Calculated properties

[rev-vdW-DF2] SnSb4Se7 in P-3m1: cell length a = 4.090 angstrom, lattice parameter c = 22.42 angstrom, D_calc = 5.922 g/cc, mean nearest-neighbor separation = 2.878 angstrom